PBEsol run on TiCoCu2 (P4/mmm) finished: unit cell volume = 47.68 Å³, number of formula units Z = 1
MACE-MPA-0 (machine-learned potential) run on CuAl2-type AgIn2 finished: unit cell volume = 279.5 Å³, number of formula units Z = 4
r²SCAN+rVV10 run on CsFeTe2 (I-4m2) finished: conventional cell volume (Z = 2) = 280.2 Å³, volume per atom = 35.03 Å³
r2SCAN run on La2CuSn6 (Amm2) finished: volume of the unit cell (Z = 2) = 488.2 Å³